Calculations on Hg2STe [R3m] with optPBE-vdW yield a cell volume (hexagonal axes, 24 atoms) of 774.5 Å³ and a volume per atom of 32.27 Å³.
With PET-MAD-S 1.6+D3(BJ) (machine-learned potential), we obtain for 1T-hafnium disulfide [P-3m1] a unit-cell volume of 67.09 Å³, a number of formula units Z of 1 and a volume per atom of 22.36 Å³.